{"formula": "monoclinic NiAu2GaO6", "sg": "C2/c", "xc": "r²SCAN+U", "single-axis rms displacement u_rms (Ni, 298 K) [Å]": 0.062, "single-axis rms displacement u_rms (Au, 298 K) [Å]": 0.058, "single-axis rms displacement u_rms (Ga, 298 K) [Å]": 0.070, "single-axis rms displacement u_rms (O, 298 K) [Å]": 0.078}
{"formula": "tetragonal V2Co2GaSb", "sg": "I-42d", "xc": "r2SCAN", "single-axis rms displacement u_rms (V, 298 K) [Å]": 0.064, "single-axis rms displacement u_rms (Co, 298 K) [Å]": 0.063, "single-axis rms displacement u_rms (Ga, 298 K) [Å]": 0.069, "single-axis rms displacement u_rms (Sb, 298 K) [Å]": 0.061}
{"formula": "La3InO6", "sg": "Cmc21", "xc": "r2SCAN", "single-axis rms displacement u_rms (La, 298 K) [Å]": 0.073, "single-axis rms displacement u_rms (In, 298 K) [Å]": 0.081, "single-axis rms displacement u_rms (O, 298 K) [Å]": 0.091}
{"formula": "monoclinic Cu2HgGeTeSe3", "sg": "Cm", "xc": "r²SCAN+rVV10", "single-axis rms displacement u_rms (Cu, 298 K) [Å]": 0.141, "single-axis rms displacement u_rms (Hg, 298 K) [Å]": 0.159, "single-axis rms displacement u_rms (Ge, 298 K) [Å]": 0.103, "single-axis rms displacement u_rms (Te, 298 K) [Å]": 0.113, "single-axis rms displacement u_rms (Se, 298 K) [Å]": 0.113}
{"formula": "hexagonal Li8SiO6", "sg": "P63cm", "xc": "r2SCAN", "single-axis rms displacement u_rms (Li, 298 K) [Å]": 0.100, "single-axis rms displacement u_rms (Si, 298 K) [Å]": 0.063, "single-axis rms displacement u_rms (O, 298 K) [Å]": 0.078}
{"formula": "Li2UBr6", "sg": "C2/m", "xc": "r²SCAN+U", "single-axis rms displacement u_rms (Li, 298 K) [Å]": 0.230, "single-axis rms displacement u_rms (U, 298 K) [Å]": 0.135, "single-axis rms displacement u_rms (Br, 298 K) [Å]": 0.179}
{"formula": "trigonal LiZrSe2", "sg": "P-3m1", "xc": "r2SCAN", "single-axis rms displacement u_rms (Li, 298 K) [Å]": 0.157, "single-axis rms displacement u_rms (Zr, 298 K) [Å]": 0.118, "single-axis rms displacement u_rms (Se, 298 K) [Å]": 0.095}
{"formula": "MoSi2-type OsAl2", "xc": "r2SCAN", "single-axis rms displacement u_rms (Os, 298 K) [Å]": 0.048, "single-axis rms displacement u_rms (Al, 298 K) [Å]": 0.063}